Simulation summary

crystal  symmetry  theory  result
BaCu6P2  P4/mmm, tetragonal  r2SCAN meta-GGA  unit cell volume 144.1 Å³; number of atoms in the cell 9
BaFeCoP2  I-4m2, tetragonal  optB88-vdW+U  unit cell volume 178.1 Å³; number of formula units Z 2; volume per atom 17.81 Å³
Hf2TcAl  Fm-3m  r2SCAN meta-GGA  unit cell volume (Z = 4) 287.5 Å³
BaHf4S8  R-3m, rhombohedral  r2SCAN meta-GGA  unit cell volume (hexagonal axes) 1034 Å³; number of atoms in the cell 39; volume per atom 26.52 Å³
WNbAl10  P312, trigonal  WC  unit cell volume (Z = 1) 187.2 Å³
LN-type ZnSnO3  -  CHGNet 0.3.0 (machine-learned potential)  unit cell volume (hexagonal axes) 353.1 Å³; number of atoms in the cell 30
CsKH2  R3m, rhombohedral  DFT-LDA  unit cell volume (hexagonal axes) 285.1 Å³; number of formula units Z 3
SrS  P63/mmc, hexagonal  DFT (PBEsol)  unit cell volume (Z = 2) 108.1 Å³; volume per atom 27.03 Å³
Sc4Se5S  C2/m, monoclinic  r2SCAN meta-GGA  unit cell volume 476.0 Å³; number of formula units Z 2
Ge4SSe3  Pm, monoclinic  rev-vdW-DF2  unit cell volume 183.7 Å³; number of atoms in the cell 8
BaPdF6  R-3m, rhombohedral  r²SCAN+rVV10  unit cell volume (hexagonal axes, 24 atoms) 340.1 Å³; volume per atom 14.17 Å³
thorianite (ThO2)  -  r2SCAN meta-GGA  unit cell volume 175.8 Å³; number of formula units Z 4; volume per atom 14.65 Å³